Computed values

La2SnS5 in Pbam / HSE06 with spin–orbit coupling / c-axis electrical conductivity per relaxation time σ/τ of the undoped material at 300 K 1.8e-05 ×10¹⁸ per Ω m s / c-axis electrical conductivity per relaxation time σ/τ of the undoped material at 600 K 0.017 ×10¹⁸ per Ω m s / c-axis electrical conductivity per relaxation time σ/τ of the undoped material at 900 K 0.21 ×10¹⁸ per Ω m s
BaCdSb2 in I4/mmm / r2SCAN with spin–orbit coupling (remark: The undoped crystal's own electrons and holes change the coefficient by 10 μV/K or more up to 10²⁰ per cm³ at 300 K, up to 10²¹ at 600 K and up to 10²¹ at 900 K, and the second set's often at heavier doping and lower temperature too. Those values, of which some even have their sign reversed, hang on the overlap, and on giving electrons and holes the same relaxation time. r2SCAN can close a real gap) / a-axis electrical conductivity per relaxation time σ/τ of the undoped material at 600 K 190 ×10¹⁸ per Ω m s / a-axis electrical conductivity per relaxation time σ/τ of the undoped material at 900 K 240 ×10¹⁸ per Ω m s
chalcopyrite AgGaTe2 / HSE06 with spin–orbit coupling / a-axis electrical conductivity per relaxation time σ/τ of the undoped material at 600 K 7.9e-05 ×10¹⁸ per Ω m s / a-axis electrical conductivity per relaxation time σ/τ of the undoped material at 900 K 0.0046 ×10¹⁸ per Ω m s / c-axis electrical conductivity per relaxation time σ/τ of the undoped material at 600 K 8.8e-05 ×10¹⁸ per Ω m s / c-axis electrical conductivity per relaxation time σ/τ of the undoped material at 900 K 0.0050 ×10¹⁸ per Ω m s
C3Ca3Se in P-6m2 / r2SCAN with spin–orbit coupling / σ/τ at zero doping and T = 900 K 0.0018 ×10¹⁸ per Ω m s
Ag2O2Sr in I4_1/amd / r2SCAN with spin–orbit coupling / a-axis electrical conductivity per relaxation time σ/τ of the undoped material at 900 K 0.00011 ×10¹⁸ per Ω m s / c-axis electrical conductivity per relaxation time σ/τ of the undoped material at 900 K 0.00029 ×10¹⁸ per Ω m s
NaCuTiS3 in Pnma / HSE06 with spin–orbit coupling / a-axis electrical conductivity per relaxation time σ/τ of the undoped material at 600 K 7.1e-05 ×10¹⁸ per Ω m s / σ_b/τ (undoped, 600 K) 0.0029 ×10¹⁸ per Ω m s / σ_b/τ (undoped, 900 K) 0.097 ×10¹⁸ per Ω m s / c-axis electrical conductivity per relaxation time σ/τ of the undoped material at 600 K 0.00054 ×10¹⁸ per Ω m s / c-axis electrical conductivity per relaxation time σ/τ of the undoped material at 900 K 0.018 ×10¹⁸ per Ω m s